First-principles data

We ran r2SCAN meta-GGA on zinc-blende BeS and found that its shear modulus is 70 GPa and its Young's modulus is 169 GPa.
When C<sub>9</sub>H<sub>7</sub>FeO<sub>4</sub> (P-1) is calculated with r²SCAN+rVV10, the shear modulus is 8.2 GPa, the Young's modulus is 21.0 GPa, the Poisson ratio is 0.28, the density is 1.91 g/cm³, the hydrostatic bulk modulus is 16.0 GPa and the universal anisotropy index is 1.7.
When Dy<sub>2</sub>Fe<sub>12</sub>P<sub>7</sub> (Pm) is calculated with r2SCAN meta-GGA, the shear modulus is 75.8 GPa, the Young's modulus is 189 GPa, the Poisson ratio is 0.25, the density is 7.46 g/cm³, the hydrostatic bulk modulus is 125 GPa and the universal anisotropy index is 0.30.
We ran r2SCAN meta-GGA on Sc<sub>3</sub>HgN (Pm-3m) and found that its shear modulus is 95 GPa and its Young's modulus is 226 GPa.
When Sc<sub>6</sub>NiCu<sub>5</sub> (Cmmm) is calculated with r2SCAN meta-GGA, the shear modulus is 44.4 GPa, the Young's modulus is 116 GPa, the Poisson ratio is 0.31, the density is 5.35 g/cm³, the hydrostatic bulk modulus is 99.2 GPa and the universal anisotropy index is 0.04.
When SrV<sub>2</sub>SbO<sub>8</sub> (C2/m) is calculated with r²SCAN+U, the shear modulus is 32.6 GPa, the Young's modulus is 81.2 GPa, the Poisson ratio is 0.24, the density is 4.06 g/cm³, the hydrostatic bulk modulus is 41.1 GPa and the universal anisotropy index is 1.8.
We ran r²SCAN+U on Fe2TiV3(PO4)6 (P1) and found that its shear modulus is 44.5 GPa, its Young's modulus is 121 GPa, its Poisson ratio is 0.36, its density is 3.36 g/cm³, its hydrostatic bulk modulus is 142 GPa and its universal anisotropy index is 1.8.
We ran r2SCAN meta-GGA on Ca<sub>2</sub>CuAl<sub>3</sub> (P6<sub>3</sub>/mmc) and found that its shear modulus is 48.4 GPa, its Young's modulus is 116 GPa, its Poisson ratio is 0.20, its density is 3.12 g/cm³, its hydrostatic bulk modulus is 64.1 GPa and its universal anisotropy index is 0.02.
We ran r²SCAN+U on VMoO<sub>2</sub> (Pc) and found that its shear modulus is 66.4 GPa, its Young's modulus is 174 GPa, its Poisson ratio is 0.31, its density is 5.89 g/cm³, its hydrostatic bulk modulus is 144 GPa and its universal anisotropy index is 1.1.
We ran DFT (PBEsol) on Ti<sub>6</sub>InBi (Pm-3) and found that its shear modulus is 32 GPa and its Young's modulus is 88 GPa.
When Ag<sub>7</sub>MgF<sub>12</sub> (R-3) is calculated with r2SCAN meta-GGA, the shear modulus is 8.0 GPa, the Young's modulus is 21.4 GPa, the Poisson ratio is 0.34, the density is 4.11 g/cm³, the hydrostatic bulk modulus is 22.2 GPa and the universal anisotropy index is 0.75.
We ran r²SCAN+rVV10 on Cd<sub>2</sub>Te<sub>3</sub>I<sub>2</sub>Br<sub>2</sub> (P-3m1) and found that its shear modulus is 11 GPa and its Young's modulus is 27 GPa.
When Hf<sub>2</sub>ZnGaGe<sub>2</sub> (Immm) is calculated with r2SCAN meta-GGA, the shear modulus is 46 GPa and the Young's modulus is 121 GPa.
When Li<sub>2</sub>La<sub>5</sub>Y<sub>3</sub>Si<sub>6</sub>O<sub>24</sub>(O<sub>2</sub>) (P3) is calculated with r2SCAN meta-GGA, the shear modulus is 41 GPa and the Young's modulus is 109 GPa.
When K<sub>4</sub>Re<sub>2</sub>OCl<sub>10</sub> (I4/mmm) is calculated with r²SCAN+rVV10, the shear modulus is 11.6 GPa, the Young's modulus is 29.2 GPa, the Poisson ratio is 0.26, the density is 3.51 g/cm³, the hydrostatic bulk modulus is 20.5 GPa and the universal anisotropy index is 0.46.
We ran r²SCAN+rVV10 on Cd<sub>2</sub>Ge<sub>2</sub>SbP<sub>3</sub> (C2) and found that its shear modulus is 33 GPa and its Young's modulus is 86 GPa.
We ran r2SCAN meta-GGA on HfTiAs (I4/mmm) and found that its shear modulus is 77.4 GPa, its Young's modulus is 198 GPa, its Poisson ratio is 0.28, its density is 9.67 g/cm³, its hydrostatic bulk modulus is 152 GPa and its universal anisotropy index is 0.67.
We ran r2SCAN meta-GGA on SrIn (Cmcm) and found that its shear modulus is 19.2 GPa, its Young's modulus is 47.0 GPa, its Poisson ratio is 0.23, its density is 4.75 g/cm³, its hydrostatic bulk modulus is 27.4 GPa and its universal anisotropy index is 1.3.
We ran r2SCAN meta-GGA on ordered Zr<sub>2</sub>Ga<sub>0.5</sub>Al<sub>0.5</sub> (P4/mcc) and found that its shear modulus is 55.1 GPa, its Young's modulus is 141 GPa, its Poisson ratio is 0.28, its density is 6.18 g/cm³, its hydrostatic bulk modulus is 108 GPa and its universal anisotropy index is 0.73.
When RbHgF<sub>5</sub> (C2/m) is calculated with r2SCAN meta-GGA, the shear modulus is 8.8 GPa, the Young's modulus is 23.1 GPa, the Poisson ratio is 0.32, the density is 4.98 g/cm³, the hydrostatic bulk modulus is 20.5 GPa and the universal anisotropy index is 0.18.
We ran r2SCAN meta-GGA on CuIn (P6/mmm) and found that its shear modulus is 37.1 GPa, its Young's modulus is 97.8 GPa, its Poisson ratio is 0.32, its density is 8.07 g/cm³, its hydrostatic bulk modulus is 88.5 GPa and its universal anisotropy index is 0.28.
We ran r2SCAN meta-GGA on BaCaMg<sub>2</sub>Sn<sub>2</sub> (P-3m1) and found that its shear modulus is 28.3 GPa, its Young's modulus is 67.8 GPa, its Poisson ratio is 0.20, its density is 4.24 g/cm³, its hydrostatic bulk modulus is 36.1 GPa and its universal anisotropy index is 0.41.
When LaSiB (P-6m2) is calculated with r2SCAN meta-GGA, the shear modulus is 100 GPa, the Young's modulus is 234 GPa, the Poisson ratio is 0.16, the density is 5.65 g/cm³, the hydrostatic bulk modulus is 116 GPa and the universal anisotropy index is 0.23.
We ran r2SCAN meta-GGA on Ti<sub>4</sub>NiN<sub>2</sub> (Cmcm) and found that its shear modulus is 131 GPa, its Young's modulus is 328 GPa, its Poisson ratio is 0.25, its density is 5.61 g/cm³, its hydrostatic bulk modulus is 217 GPa and its universal anisotropy index is 0.07.